DFT results

formula, space group, functional, remark, result
amorphous Ta0.56Hf0.17Al0.15Zr0.12O2.205, -, r²SCAN+rVV10, a learned potential made the glass, density ρ 7.237 g/cc; modulus of elasticity in tension 111.867 GPa; mean cation coordination number 5.726; mean bond length 1.995 Å; E_form -3.228 eV per atom
CaTcO3, Pnma, SCAN, -, density ρ 5.36 g/cc